Simulation summary

We ran DFT-r2SCAN on monoclinic Ag₅ScSe₄ in C2/m and found that its energy above the hull (EAH) is 63 meV per atom, its crystal binding energy relative to isolated atoms is 3.38 eV/atom, its density of states at the Fermi level is 0.04 per eV per atom, its unrenormalized Sommerfeld coefficient γ0 is 1.0 mJ/(mol K²) and its density ρ is 7.04 g/cm3.
When tetragonal La₄Ag₃Zn in P4/mmm is calculated with DFT-r2SCAN, the energy above the hull (EAH) is 5 meV per atom, the crystal binding energy relative to isolated atoms is 3.50 eV/atom, the density of states at the Fermi level is 0.85 per eV per atom, the unrenormalized Sommerfeld coefficient γ0 is 16.08 mJ/(mol K²) and the density ρ is 7.15 g/cm3.
When Cs2Ni3InF12 in R-3m is calculated with r2SCAN+U, the energy above the hull (EAH) is 0.0 meV per atom, the density of states at the Fermi level is 0.018 per eV per atom, the unrenormalized Sommerfeld coefficient γ0 is 0.7 mJ/(mol K²) and the density ρ is 4.64 g/cm3.
When tetragonal Mg₆AuGa in I4/mmm is calculated with DFT-r2SCAN, the energy above the hull (EAH) is 98 meV per atom, the crystal binding energy relative to isolated atoms is 2.25 eV/atom, the density of states at the Fermi level is 0.34 per eV per atom, the unrenormalized Sommerfeld coefficient γ0 is 6.40 mJ/(mol K²), the density ρ is 4.29 g/cm3 and the formation energy with SOC is -0.185 eV/atom.
We ran DFT-r2SCAN on Ba3Sr3Ca2 in Pmmm and found that its energy above the hull (EAH) is 35 meV per atom, its crystal binding energy relative to isolated atoms is 1.94 eV/atom, its density of states at the Fermi level is 0.84 per eV per atom, its unrenormalized Sommerfeld coefficient γ0 is 15.84 mJ/(mol K²) and its density ρ is 2.81 g/cm3.
We ran DFT-r2SCAN on hexagonal Zr₆FeAs₂ in P6̄2m and found that its energy above the hull (EAH) is 49 meV per atom, its crystal binding energy relative to isolated atoms is 5.66 eV/atom, its density of states at the Fermi level is 0.65 per eV per atom, its unrenormalized Sommerfeld coefficient γ0 is 13.68 mJ/(mol K²) and its density ρ is 7.10 g/cm3.
When tetragonal Co₂Pt₄CuAu in P4mm is calculated with DFT-r2SCAN, the energy above the hull (EAH) is 44 meV per atom, the crystal binding energy relative to isolated atoms is 5.03 eV/atom, the density of states at the Fermi level is 0.72 per eV per atom, the unrenormalized Sommerfeld coefficient γ0 is 13.60 mJ/(mol K²), the density ρ is 17.01 g/cm3 and the formation energy with SOC is -0.087 eV/atom.
We ran DFT-r2SCAN on Ca3Ga2Sn2 in C2/m and found that its energy above the hull (EAH) is 37 meV per atom, its crystal binding energy relative to isolated atoms is 3.28 eV/atom, its density of states at the Fermi level is 0.30 per eV per atom, its unrenormalized Sommerfeld coefficient γ0 is 4.97 mJ/(mol K²), its density ρ is 4.37 g/cm3 and its formation energy with SOC is -0.650 eV/atom.